[MS-PBEl] V3Mn4Si (space group R-3m, rhombohedral) (remark: doubtful): magnetic moment = 1.01 μB/formula unit
[HSE06] Ba2CuAgNi2F12 (space group C2, monoclinic) (remark: another spin order may be lower): magnetic moment = 4.00 μB per formula unit